Computed values

a-Si–Mg–O–N (29.6 at.% Si, 11.5 at.% Mg, 35.3 at.% O and 23.6 at.% N)
functional: r2SCAN+rVV10
remark: a learned potential made the glass; this method failed its lab check; its conductivities tend to be low
Allen-Feldman thermal conductivity (100 K): 0.497 W/(m K)
Allen-Feldman thermal conductivity (150 K): 0.750 W/(m K)
Allen-Feldman thermal conductivity (200 K): 0.933 W/(m K)
Allen-Feldman thermal conductivity (250 K): 1.06 W/(m K)
Allen-Feldman thermal conductivity (400 K): 1.29 W/(m K)
Allen-Feldman thermal conductivity (500 K): 1.37 W/(m K)

AuIrMoV (Pmmm)
functional: LDA
energy of formation: -0.10 eV per atom

Ti$_{2}$HfO$_{6}$ (P$\bar{3}$1m)
functional: r²SCAN
lowest optical phonon at the zone centre (negative if imaginary): -38.84 cm⁻¹
mean electronic relative permittivity: 5.753
long-wavelength refractive index (mean over directions): 2.398
birefringence (extraordinary less ordinary index): -0.215

Ga$_{2}$Mg$_{2}$BaN$_{4}$ (Cm)
functional: r²SCAN
distance to the next valence band: 0.00 eV

Al$_{3}$GaN$_{2}$P$_{2}$ (P3m1), point defect $\mathrm{Zn_{Ga}}$, 1 in 4
functional: HSE
calculated widest gap near the Fermi level: 0.464 eV
calculated gap between filled and empty levels: 0.000 eV

Mo$_{3}$WSSe$_{7}$ (P3m1), at 3 GPa
functional: rVV10
lowest optical phonon at the zone centre (negative if imaginary): 21.76 cm⁻¹

RhPm$_{7}$Br$_{12}$ (R$\bar{3}$)
functional: r2SCAN+rVV10
energy of formation: -1.85 eV per atom

MnNd$_{2}$BaSeS$_{4}$ (C2/m)
functional: r²SCAN
energy of formation: -2.09 eV per atom

Rb2Mn3O4 (C2/c)
functional: HSE
free path beyond which half of the heat is carried at 300 K by the Boltzmann equation in HSE06: 11.9 nm
share of the heat-carrying phonons' scattering that is by four-phonon collisions at 300 K by the Boltzmann equation in HSE06: 11.3 %

C$_{12}$H$_{8}$CuN$_{6}$O$_{7}$ (C2/c)
functional: r2SCAN+rVV10
electrons per atom (filled shells, N 2p): 2.9
band centre from the valence band top (filled shells, N 2p): -5.64 eV
electrons per atom (filled shells, H 1s): 0.7
band centre from the valence band top (filled shells, H 1s): -6.18 eV

ZnBa$_{2}$TeO$_{6}$ (111) surface (Fm$\bar{3}$m), half a plane of Zn termination above BaO$_{3}$
functional: r²SCAN
surface energy: 0.95 J/m²

CuNaO$_{2}$ (C2/m), temperature: 300
functional: Boltzmann equation in the hybrid HSE06
mean lattice thermal conductivity at 300 K by the Boltzmann equation in HSE06: 16.57 W/(m K)
lattice thermal conductivity in its worst direction at 300 K by the Boltzmann equation in HSE06: 4.14 W/(m K)
ratio of the best direction's lattice thermal conductivity to the worst's at 300 K by the Boltzmann equation in HSE06: 9.16
mean width of the phonons, as a share of their frequency, at 300 K by the Boltzmann equation in HSE06: 2.16 %
share of the lattice thermal conductivity that is tunnelling between modes at 300 K by the Boltzmann equation in HSE06: 1.63 %

MgZn2-type Cd$_{2}$Ca
functional: r²SCAN
electron phonon coupling lambda: 0.29
three lowest branches share of lambda: 11 %
superconducting temperature: 0.00 K
superconducting temperature anisotropic: 0.00 K
Sommerfeld coefficient with phonon enhancement: 3.7 mJ/(K² mol of formula units)
states of both spins at Fermi level: 0.40 per eV per atom

Hf$_{2}$NaK$_{3}$O$_{6}$ (C2/m)
functional: r²SCAN
volume: 14.3 Å³ per atom

monolayer PtSe$_{2}$ stacked on monolayer PtSeTe
functional: r2SCAN+rVV10
binding energy: 15.1 meV/Å²
spacing: 3.58 Å
interface dipole: 0.197 eV

SnUIn$_{2}$O$_{8}$ (Cmmm)
functional: r²SCAN
energy of formation: -2.29 eV per atom

AlNiCuF$_{6}$ (P$\bar{3}$1c)
functional: r2SCAN+U
hole mass (in the ab plane): 32 m_e
hole mass (along c): 20 m_e

ReCsO$_{2}$Cl$_{4}$ (P2$_{1}$/c)
functional: r²SCAN
calculated least direct gap with spin-orbit coupling: 1.68 eV

SrB$_{2}$SiS$_{6}$ (P1)
functional: MACE-MPA-0 (machine-learned potential)
shear modulus (Hill average): 25.05 GPa
Young's modulus (Hill average): 64.17 GPa
Poisson's ratio (Hill average): 0.281
longitudinal speed of sound in a polycrystal: 5.306 km/s
transverse speed of sound in a polycrystal: 2.930 km/s
elastic Debye temperature: 365.8 K

crystalline Re$_{3}$Zr on top of HfO$_{2}$
functional: r2SCAN with HSE06 band edges
remark: a learned potential made the glass; doubtful
hole barrier: 3.909 eV

coesite (SiO$_{2}$) (C2/c), point defect $\mathrm{Li_{i}}$, in the growth that favours it most
functional: r2SCAN with HSE06 band edges
remark: further charges may be stable
formation energy with Fermi level in mid gap: 0.32 eV

Al$_{2}$Au$_{2}$Tb (P4/nmm)
functional: r²SCAN
remark: 4f levels left out
calculated band gap: 0.00 eV

Mg3Te2I2 (P-3m1), interstitial H
functional: r2SCAN+rVV10, against HSE06's band edges
defect's donor level, below the conduction-band bottom: 1.08 eV
defect's deepest level, from the nearer band edge: 1.08 eV
formation energy of interstitial H⁺ at the valence-band top: 1.01 eV

Ca3NbO5 (P21/c)
functional: r²SCAN
energy above competing phases: 72 meV/atom
cohesive energy: 6.09 eV/atom